First-principles data

TeSe2 (space group P-3m1) by r2SCAN+rVV10 => magnetic moment per formula unit 0.00 μB
PdSeO3 (space group P2_1/m) by r2SCAN+rVV10 => net magnetic moment 0.00 μB/formula unit
Zn2Rh3Th (space group P-3m1) by r2SCAN meta-GGA => magnetic moment 0.00 μB per formula unit
HgPb2Sb2 (space group R-3m) by vdW-DF3-opt2 => magnetic moment 0.00 μB/formula unit
MnZn4Se4S (space group Imm2) by r2SCAN meta-GGA => total spin moment 0.00 μB/formula unit
Rh2MnIn (space group P4/mmm) by AM05 => magnetic moment per formula unit 4.39 μB
VZr15O32 (space group P1) by r2SCAN meta-GGA (remark: the magnetic order is undecided) => total moment μ_tot 1.00 μB per formula unit
WY2BaTe6 (space group P-1) by r2SCAN meta-GGA => total spin moment 0.00 μB/formula unit
MgZn4S5 (space group I-4) by r2SCAN+rVV10 => magnetic moment 0.00 μB/formula unit
Ga3W2Zr3B (space group P6_3/mcm) by r2SCAN meta-GGA => net magnetic moment 0.00 μB per formula unit
AuMg3Y4 (space group P4/mmm) by r2SCAN meta-GGA => total spin moment per formula unit 0.66 μB
GaAl3Sb4 (space group I-42m) by r2SCAN+D4 => total spin moment per formula unit 0.00 μB
Pd6MnTa (space group P4/mmm) by OFR2 => net magnetic moment 4.57 μB/formula unit
TiGeO3 (space group R-3) by r2SCAN+U+rVV10 => total moment μ_tot 0.00 μB per formula unit
Co10TiCa (space group P6/mmm) by DFT (PBEsol) (remark: doubtful; another spin order may be lower) => total magnetic moment 13.95 μB/formula unit
La4N3 (space group R-3m) by r2SCAN+rVV10 => total spin moment 0.46 μB/formula unit